Compound  Space group  System  Theory  Result
Mn2SiMoC4  #156  -  DFT-PBEsol  lowest optical phonon at the zone centre (negative if imaginary) 61.73 cm⁻¹
PaAgNa2S4  #10  -  r2SCAN shifted to the HSE06 gap  refractive index at 589 nm (at 30° from c) 2.44; refractive index at 589 nm (at 11° from a) 3.03; refractive index at 589 nm (along b) 3.31
AuCsO  #139  -  r2SCAN and r2SCAN+rVV10  highest polar longitudinal frequency 568 cm-1
ScSrAs  #139  -  r2SCAN+rVV10  plasma frequency 2.23 eV; rms Fermi velocity 3.11 ×10⁵ m/s; resistivity times mean free path 33.5 ×10⁻¹⁶ Ω m²; lowest plasma frequency 0.93 eV; highest plasma frequency 2.66 eV; resistivity times mean free path along best axis 24.1 ×10⁻¹⁶ Ω m²
hexagonal Ru (0001)/cubic Co2MnSi (111) stack  -  -  r2SCAN+rVV10  work of separation 4.50 J/m²; shortest distance across 2.30 Å; contact potential 0.07 eV
HoWO4Cl  C2/m  (110) surface  DFT-r2SCAN  surface energy 0.51 J/m2
In6Mg2Sr  #71  -  DFT-r2SCAN  colour CIELAB (L*) 84; colour CIELAB (a*) -2; colour CIELAB (b*) -3; colour CIELAB (C*) 3
C18H10N2O  #2  -  r2SCAN+rVV10  energy of formation 0.06 eV/atom